First-principles data

Crystal  Space group  Functional  Result
Sr2NiP  R3m  r2SCAN+rVV10  area-normalized exfoliation energy 64.1 meV/Å^2; energy of exfoliation 225 meV/atom; monolayer DOS at E$_{F}$ 0.65 per eV per atom; monolayer WF 3.26 eV; net moment μ$_{net}$ of the free-standing layer 1.14 μB per formula unit
FePt$_{4}$  I4/m  r2SCAN meta-GGA  ΔH$_{f}$ -0.2 eV/atom